Simulation summary

Crystal & Symmetry & Functional & Remark & Result \\
\hline
VAsSiO & Pmma & PBEsol & - & volume of the unit cell 107.4 Å³; number of formula units Z 2 \\
MoWS$_{2}$Se$_{2}$ & Cm & PET-MAD-S 1.6+D3(BJ) (machine-learned potential) & - & unit cell volume 231.3 Å³; number of atoms in the cell 12 \\
intermetallic TiGaAl & I4$_{1}$/amd & r2SCAN & - & cell volume (Z = 8) 373.8 Å³; volume per atom 15.57 Å³ \\
intermetallic LaNi$_{4}$Pt & Cmmm & PBE & - & unit cell volume (12 atoms) 183.0 Å³ \\
cesium silver gold sulfide CsAg$_{2}$AuS$_{2}$ & C2/m & r2SCAN+rVV10 & - & volume of the unit cell (Z = 2) 339.2 Å³ \\
Mg$_{2}$Cd$_{2}$S$_{3}$Te & Pm & r2SCAN & - & volume of the conventional unit cell 211.2 Å³; number of formula units Z 1 \\
germanium(II) sulfide (GeS) & R3m & PBEsol & - & volume of the unit cell (hexagonal axes, 6 atoms) 115.2 Å³ \\
Sr$_{2}$SeTe & R-3m & PBEsol & - & volume of the unit cell (hexagonal axes) 392.7 Å³; number of formula units Z 3; volume per atom 32.72 Å³ \\
SbTeS & P-1 & PBEsol & - & unit-cell volume 167.5 Å³; number of atoms in the cell 6; volume per atom 27.91 Å³ \\
iridium bismuth oxide IrBiO$_{4}$ & C2/c & PBEsol & - & unit cell volume 291.2 Å³; number of formula units Z 4 \\
Hf3SbN & Cmcm & r2SCAN & - & cell volume V (Z = 4) 349.4 Å³; volume per atom 17.47 Å³ \\
O3-VNaO$_{2}$ & - & MACE-MPA-0 (machine-learned potential) & not the ground state & cell volume V (hexagonal axes, Z = 3) 134.7 Å³; volume per atom 11.22 Å³ \\
calcium silver tin selenide CaAg$_{2}$SnSe$_{4}$ & I-42m & r2SCAN & - & cell volume 469.1 Å³; number of atoms in the cell 16 \\
Tl$_{2}$Li$_{2}$SiS$_{6}$ & Cc & SevenNet-0 (machine-learned potential) & - & cell volume (44 atoms) 1042 Å³; volume per atom 23.69 Å³ \\
aluminum tin oxide Al$_{2}$Sn$_{2}$O$_{7}$ & C2/m & MACE-MPA-0 (machine-learned potential) & - & unit cell volume 289.1 Å³; number of formula units Z 2 \\
intermetallic ScAgAl & P-62c & HISS & - & unit cell volume 337.1 Å³; number of atoms in the cell 18 \\
intermetallic MgTiIrPt & I-4m2 & r2SCAN & - & volume of the conventional unit cell (8 atoms) 120.1 Å³; volume per atom 15.01 Å³ \\
HfTiTa2O8 & C222 & PBEsol & - & unit cell volume 309.6 Å³; number of formula units Z 2 \\
In$_{2}$B$_{3}$N$_{5}$ & Imm2 & PBE+D3 & - & unit-cell volume 182.1 Å³; number of atoms in the cell 20 \\
beryllium carbonate (BeCO$_{3}$) & P2$_{1}$ & HSE06 & - & unit cell volume 91.90 Å³; number of formula units Z 2; volume per atom 9.190 Å³ \\
intermetallic SrCa$_{5}$Zn$_{4}$Ga$_{2}$ & P3m1 & r2SCAN & - & cell volume 302.4 Å³; number of formula units Z 1 \\
calcium bismuth bromide Ca$_{2}$BiBr & R-3m & LDA & - & cell volume V (hexagonal axes, 12 atoms) 366.2 Å³; volume per atom 30.52 Å³ \\
Cu2TcO3 & C2/m & r2SCAN & - & cell volume V 288.7 Å³; number of atoms in the cell 24 \\
Ge2S3Se & Pm & r2SCAN+rVV10 & - & volume of the unit cell (6 atoms) 123.9 Å³; volume per atom 20.64 Å³ \\